Compound	Space group	Case	Functional	Result
hexagonal ordered Zr0.5Ti0.5	P-6m2	periodic 1/1 multilayer	DFT-PBE	mean atomic volume 20.5 Å^3/atom
tetragonal SrBePH	P4/nmm	-	DFT (r2SCAN)	ρ 3.34 g/cc; E_compound − E_competing phases 65 meV atom⁻¹; cohesive energy 3.63 eV per atom